Simulation summary

* Ti₂TaRu [P4/mmm, no. 123]: r²SCAN volume of the conventional unit cell 63.72 Å³, number of atoms in the cell 4, volume per atom 15.93 Å³
* Hf₆CoSe₂ [P-62m, no. 189]: r²SCAN conventional cell volume 167.4 Å³, number of formula units Z 1
* cubic Laves phase NbCr₂: BEEF-vdW cell volume V (24 atoms) 336.7 Å³
* HgZnSe₂ [P3m1, no. 156]: PBE unit-cell volume (4 atoms) 110.2 Å³
* Rb₃KCd₂Pb₂ [Pm, no. 6]: PBEsol cell volume V 323.5 Å³, number of formula units Z 1
* Zr₃Bi₂As [Cmcm, no. 63]: r²SCAN volume of the conventional unit cell (Z = 4) 559.3 Å³
* Y₂ScIrGa₃Ge₂ [Amm2, no. 38]: PET-MAD-S 1.6 (machine-learned potential) unit cell volume 339.1 Å³, number of atoms in the cell 18, volume per atom 18.84 Å³
* Hg₃SSe₂ [Cmc2₁, no. 36]: SOGGA volume of the conventional unit cell (Z = 4) 658.4 Å³, volume per atom 27.43 Å³
* AuTeCl [P2₁/c, no. 14]: r2SCAN+rVV10 conventional cell volume 322.3 Å³, number of formula units Z 4
* RhSc₃S₆ [R-3, no. 148]: PET-OMat-S (machine-learned potential) volume of the conventional unit cell (hexagonal axes, Z = 3) 598.6 Å³
* LaCo2B2 [I4/mmm]: LDA unit cell volume (10 atoms) 126.5 Å³, volume per atom 12.65 Å³
* cubic BAs: MACE-MPA-0 (machine-learned potential) cell volume (8 atoms) 111.0 Å³, volume per atom 13.88 Å³
* SrZnI4 [I41/a]: HSEsol unit cell volume 882.7 Å³, number of atoms in the cell 24
* Ta₂AlSn₃ [Fmm2, no. 42]: HSE06 cell volume V (Z = 4) 526.8 Å³
* Ni2BiS [Pmma]: r2SCAN+rVV10 cell volume V 140.4 Å³, number of formula units Z 2
* h-BN [P63/mmc]: LDA unit-cell volume 35.02 Å³, number of atoms in the cell 4, volume per atom 8.755 Å³
* Ra₂PoBr₂ [P-3m1, no. 164]: r2SCAN+rVV10 volume of the conventional unit cell 219.5 Å³, number of formula units Z 1
* TiNbNi₂Cu [Ama2, no. 40]: HSE06 unit cell volume 546.1 Å³, number of formula units Z 8
* WMo₃O₁₂ [Pm, no. 6]: r²SCAN unit cell volume (16 atoms) 207.5 Å³
* RbGeSbBr₆ [P312, no. 149]: PBEsol unit cell volume (Z = 1) 337.5 Å³
* La2MgPtO6 [P21/c]: HSE06 conventional cell volume (Z = 2) 248.0 Å³
* CsReS₄ [I4₁/amd, no. 141]: AM05 unit cell volume (24 atoms) 855.8 Å³, volume per atom 35.66 Å³
* In₄P₃As [R3m, no. 160]: PBEsol cell volume V (hexagonal axes) 626.0 Å³, number of atoms in the cell 24, volume per atom 26.08 Å³
* MgCl₂·2H₂O [C2/m, no. 12]: r2SCAN+rVV10 unit cell volume 218.7 Å³, number of formula units Z 2